hexagonal FeBO3 (P6_3/mmc) / r2SCAN+U / computed minimum direct energy gap: 1.86 eV
orthorhombic Ho2HfS5 (Pnma), at 300 K / r²SCAN / intragrain lattice thermal conductivity along a for a grain size of 100 nm: 1.6 W m-1 K-1 / phonon thermal conductivity in the b direction inside one 100 nm grain: 2.2 W m-1 K-1 / lattice thermal conductivity along the c axis within a single 100 nm grain: 2.3 W m-1 K-1
La3NbO7 (Cmcm), (001) surface, ending in La2O3 over 2 O, from the bulk band edges / HSE06 / E_vac − E_VBM: 4.87 eV
PaN(110) [Fm-3m] grown on InAs(110) [F-43m] / r2SCAN+rVV10 (remark: this method failed a lab check: work of separation) / work of separation: 1.69 J m⁻²
BaZrO3 (I4/mcm), electrons / r2SCAN + spin-orbit coupling / maximum PF/τ at room temperature: 13 ×10¹⁰ W/(m K² s) / maximum PF/τ at 600 K: 42 ×10¹⁰ W/(m K² s) / maximum PF/τ at 900 K: 79 ×10¹⁰ W/(m K² s)
Ti4AgAl5 (P4/mmm) / PBEsol (remark: without LO-TO splitting) / highest Γ-point phonon frequency: 310 1/cm
orthorhombic K2Cu2SnTe4 (Fmm2), (100) slab / r2SCAN+rVV10 / E_vac − E_VBM: 3.05 eV
Ag3Sn3Ge2P6 (I-43m), (100) surface / r²SCAN (remark: perhaps lowered by a distortion) / E_surf: 0.90 J m⁻²
amorphous Zn58In18W13Zr11 oxide / r²SCAN (remark: a learned potential made the glass) / static k value: 16.657
hexagonal ZrTiNSe (P-6m2) / HSE06 (remark: doubtful: it includes the strain energy of another functional's geometry) / formation energy from the elements: -1.52 eV atom⁻¹
cubic LaSc3S4 (Pm-3m), -1.5% biaxial strain in the (001) plane / HSE06 / mean density of states in a window of roughly ±0.2 eV centred on EF: 0.448 states/eV per atom / elastic strain energy: 7.519 meV/atom / half-trace of the in-plane stress tensor (compression negative): -4.219 GPa
Zr2Ti3Al (P-62c) / PBEsol / mean density of states in a window of roughly ±0.4 eV centred on EF: 1.238 states/eV per atom